Q: What does r2SCAN+rVV10 give for Na(110) on Nb3Se4(10-10)?
A: The ideal work of separation is 1.17 J m⁻², the shortest nearest-neighbour distance across the interface is 2.83 Å and the contact potential is -2.01 eV.

Task: estimate the r2SCAN+U and HSE06 result for MgW4O12 [P1, #1] (remark: signs depend on the cell's orientation).
Answer: d11 coefficient -2.3 pC/N, d12 coefficient 1.5 pC/N, d13 coefficient 0.3 pC/N, d14 coefficient 9.6 pC/N, d15 coefficient -7.4 pC/N and d16 coefficient -24.6 pC/N

Task: estimate the r2SCAN+U result for BaNiMo2O8 [R-3, #148] (T = 300 K).
Answer: κL 1.7 W m⁻¹ K⁻¹, κL (isotopically pure) 1.7 W m⁻¹ K⁻¹, lattice thermal conductivity κL for 100 nm grains 1.5 W m⁻¹ K⁻¹, lattice thermal diffusivity 0.78 mm²/s, volumetric heat capacity at constant volume 2.21 MJ/(m³ K) and heat-capacity-weighted anharmonic phonon linewidth as a percentage of frequency 3.5

Q: What does DFT-r2SCAN give for orthorhombic perovskite yttrium scandate?
A: The stabilization energy due to electron self-trapping is 0.48 eV and the electron polaron level depth (E_CBM − ε_pol) is 1.34 eV.

Q: What does rMS-RPBEl give for ZrNb2Ti3Ge2Si [Amm2, #38] (under biaxial strain of +2.4% in the (010) plane)?
A: The electronic density of states near the Fermi level (within about 0.2 eV) is 0.334 states/eV per atom.

Task: estimate the DD-r2SCANH with spin-orbit coupling result for Cu3GaAl10O18 [C2/m].
Answer: computed electronic band gap 4.96 eV

Q: What does DFT-r2SCAN give for BaSrLa4O8 [Pmc21]?
A: The nearest-neighbour La–O distance is 2.32 Å, the nearest-neighbour Sr–O distance is 2.56 Å and the nearest-neighbour Ba–O distance is 2.81 Å.

Q: What does DFT-HSE06 give for La2TaNbSe8 [C2, #5]?
A: The volume per atom is 26.7 Å^3/atom.

Task: estimate the DFT-r2SCAN result for a (010) slab of Ti3Ru [Immm, #71] (film thickness 8.9 Å).
Answer: surface energy 2.19 J m⁻²

Q: What does DFT-HSE06 give for Ba2PuTaO6 [Fm-3m, #225]?
A: The computed smallest direct gap is 1.98 eV.

Task: estimate the PET-OMat-S+D3(BJ) (machine-learned potential) result for C14H4Te12 [P2_1, #4].
Answer: enthalpy of formation 0.66 eV per atom

Q: What does DFT-r2SCAN give for La4Ru3C5 [C2/m, #12]?
A: The absorption cross section per unit volume of a small sphere in water from 400 to 700 nm is 17 μm²/μm³ and the absorption cross section per unit volume of a small sphere in water from 700 to 1350 nm is 6.4 μm²/μm³.

Q: What does r2SCAN+rVV10 give for Te61In20Ge19 glass (remark: a learned potential made the glass)?
A: The mass density is 5.625 g/cm³, the modulus of elasticity in tension is 25.848 GPa, the mean coordination number (MCN) is 3.053, the average bond distance is 2.803 Å and the formation energy per atom (E_form) is -0.132 eV per atom.

Task: estimate the DFT-r2SCAN result for Cs2Rb6AuIn11 [R-3c] (temperature: 300).
Answer: largest principal value of the r2SCAN BTE lattice thermal conductivity tensor at 300 K 0.26 W m⁻¹ K⁻¹, mean κ_lat at 300 K with no phonon–isotope scattering (r2SCAN phonon BTE) 0.26 W m⁻¹ K⁻¹, four-phonon contribution to the total scattering rate of heat-carrying phonons at 300 K (BTE, r2SCAN) 10.5 %, Λ at κ_cum/κL = 0.5 (r2SCAN phonon BTE, 300 K) 18.3 nm, lattice thermal conductivity κa at 300 K from r2SCAN BTE calculations 0.26 W m⁻¹ K⁻¹ and component of the lattice thermal conductivity tensor along b at 300 K (DFT-r2SCAN, BTE) 0.26 W m⁻¹ K⁻¹

Task: estimate the r2SCAN+rVV10 result for Ba2Zn2Sb2O [P6_3/mmc, #194] (T = 600 K).
Answer: cubic-to-harmonic force ratio in percent at classical thermal displacements 30, percentage contribution of four-phonon processes to the scattering of heat-carrying phonons 13 and Wigner coherence term as a percentage of total κL 12

Task: estimate the DFT-r2SCAN result for Mn3Co20B6 [Fm-3m, #225].
Answer: one-dimensional rms displacement of Mn atoms at 0 K 0.042 Å, one-dimensional rms displacement of Co atoms at 0 K 0.039 Å and one-dimensional rms displacement of B atoms at 0 K 0.060 Å

Q: What does DFT-r2SCAN give for CaGdON [P4/mmm, #123]?
A: The valence-band hole effective mass within the ab plane is 0.15 mₑ and the hole effective mass along [001] is 3.2 mₑ.

Task: estimate the DFT-r2SCAN result for the 119Sn nuclear gamma resonance (NGR) spectrum of Ba3Ag2Sn3 [Cmcm, #63].
Answer: mean isomer shift δ with respect to CaSnO3 or SnO2 2.02 mm/s

Q: What does r2SCAN+rVV10 give for Ba4N2BrCl [R-3m, #166]?
A: The electron occupation of the 3p subshell per chlorine atom is 5.7 and the occupied Cl 3p band centre relative to the VBM is -4.79 eV.

Task: estimate the r2SCAN with HSE06 band edges result for phosphorus replacing silicon (P_Si) in Bi2Si3O9 [P6_3/m, #176].
Answer: number of unpaired electrons (q = +1) 0.00, number of unpaired electrons (q = 0) 1 and number of unpaired electrons (q = -1) 0.00

Task: estimate the DFT-r2SCAN result for Ni3BAs [C2/m, #12].
Answer: DOS at the Fermi level 0.36 per eV per atom

Task: estimate the DFT-r2SCAN result for BaMg4Zn2 [Cmmm, #65] (remark: metallic, and in good metals electrons carry most of the heat).
Answer: ratio of bulk to shear moduli (K/G) 2.42, P-wave velocity VP 4.06 km/s, shear sound velocity 2.10 km/s, Debye sound velocity vD 2.35 km/s, Debye characteristic temperature 239 K and minimum lattice thermal conductivity 0.54 W m⁻¹ K⁻¹

Q: What does DFT-r2SCAN give for Ta4Ru5Co [C2/m]?
A: The average bond length from Ta to its 8 closest atoms is 2.679 Å.

Task: estimate the r2SCAN+U result for a (0001) slab of BaNi2V2O8 (barium nickel vanadate) [R-3, #148] (terminated by half a plane of Ba over O).
Answer: magnetization integrated within the sphere around each topmost Ni atom 1.67 μB

Task: estimate the r2SCAN+rVV10 with HSE06 band edges result for iodine replacing selenium (I_Se) in GaSe (gallium selenide) [C2/m, #12] (Wyckoff 4i, at 0.04 0 0.33 in direct coordinates) (remark: further charges may be stable).
Answer: (+/-) CTL above the VBM 1.83 eV and (+/-) CTL below the CBM 0.32 eV

Q: What does r2SCAN+rVV10 give for Ba2Sn3Bi4 [P-1, #2]?
A: The plasma frequency ωp is 3.39 eV, the √⟨v_F²⟩ is 5.80 ×10⁵ m/s, the ρλ is 27.1 ×10⁻¹⁶ Ω m², the smallest intraband plasma frequency is 2.48 eV, the largest principal value of ωp is 4.13 eV and the product of resistivity and electron mean free path along the most favourable axis is 19.3 ×10⁻¹⁶ Ω m².

Task: estimate the r2SCAN+U result for NaAlVCl6 [P-31c, #163].
Answer: electron effective mass 21.00 mₑ

Task: estimate the DFT (LDA) result for Ca2FeBiO6 [C2/m, #12] (remark: not the ground state).
Answer: electronic density of states near the Fermi level (within about 0.2 eV) 0.220 states/eV per atom, DOS spin polarization near EF -66.36 % and largest on-site spin moment 2.242 μB

Q: What does DFT-r2SCAN give for NiCu [R-3m]?
A: The computed electronic band gap is 0.00 eV.

Task: estimate the HSE06 + SOC result for free carriers (electrons) in MgZnSe2 [Pna2_1, #33].
Answer: maximum PF/τ at 300 K 1.7 ×10¹⁰ W/(m K² s), maximum PF/τ at 600 K 4.7 ×10¹⁰ W/(m K² s) and maximum PF/τ at 900 K 8.4 ×10¹⁰ W/(m K² s)

Task: estimate the DFT-r2SCAN result for Zr2RuGe2 [C2/m].
Answer: bulk elastic modulus 156 GPa

Q: What does r2SCAN shifted to the HSE06 gap give for BaIrF6 [R-3m]?
A: The computed E_onset − Eg is 0.08 eV, the absorption threshold for vertical transitions at α = 10 μm⁻¹ is 2.34 eV, the linear absorption coefficient (direct transitions, 589 nm) is 0.00 per μm and the ideal solar cell efficiency η (thickness L = 0.5 μm, direct absorption) is 6.3 %.